| formula | symmetry | case | functional | remark | result |
|---|---|---|---|---|---|
| AgGa₄Pt₃Sr₂ | P-4m2 | - | r2SCAN | - | calculated bandgap 0.00 eV |
| INaO₆Pb₂ | P2₁/c | n-type carriers | r2SCAN+SOC | - | thermoelectric power at 600 K and a carrier density of 1e+18 cm⁻³ -629 μV K⁻¹; thermoelectric power at 600 K and a carrier density of 1e+19 cm⁻³ -432 μV K⁻¹; thermoelectric power at 600 K and a carrier density of 1e+20 cm⁻³ -245 μV K⁻¹; thermoelectric power at 600 K and a carrier density of 1e+21 cm⁻³ -114 μV K⁻¹ |
| BaBr₆LiSc | P-31c | - | r2SCAN+rVV10 | - | Ba 5p PDOS per atom integrated over occupied states 6.0; occupied Ba 5p band center relative to the valence band maximum -11.22 eV; Sc 3d PDOS per atom integrated over occupied states 1.5; Br 4p PDOS per atom integrated over occupied states 5.6; occupied Br 4p band center relative to the valence band maximum -1.18 eV |
| CoTiV₂ | Immm | - | r2SCAN | - | shortest Ti–Co bond length 2.51 angstrom; distance between nearest vanadium atoms 2.52 angstrom |
| amorphous Si0.8B0.2O1.38N0.35 on InAs | - | - | dielectric-dependent PBE0 | a learned potential made the glass; this method failed its lab check | calculated energy gap of the insulator 8.277 eV |
| Ba₂CuS₅U | Cmc2₁ | - | r2SCAN+rVV10 | - | magnetic moment 0.00 μB per atom |
| film of Al(111) [Fm-3m] on Ba₃V₂O₈(0001) [R-3m] | - | - | r2SCAN+rVV10 with HSE06 band edges | this method failed a lab check: a barrier's change between two metals on one substrate | Schottky barrier height for electrons 0.531 eV; Schottky barrier height for holes 4.81 eV |
| interface between Ru(0001) and ZrO₂(001) (baddeleyite type) | - | - | r2SCAN+rVV10 with HSE06 band edges | - | Schottky barrier height for electrons 1.55 eV |
| CsCl-type InRh | Pm-3m | under biaxial strain of -3% in the (001) plane, other dimensions fixed | HSE03 | - | wavenumber of the lowest-lying optical phonon at the Brillouin zone centre (negative if imaginary) 199.5 cm-1 |
| CoSiTa | Pnma | - | r2SCAN | - | average volume per atom 13.0 Å3/atom |
| Cd₃S₂Te₂Zn | Cm | - | r2SCAN | - | ΔH_f -0.67 eV/atom |
| SrLaO2At | P21/m | - | r2SCAN+rVV10 | - | electron effective mass m_n* (density of states) 0.33 m0; conduction-band effective DOS at 300 K 4.8e+18 cm^-3; gap to the next-higher conduction band 0.96 eV; m_h* 1.8 m0; m*_DOS,h 5.3 m0; N_v at 300 K 3.1e+20 cm^-3 |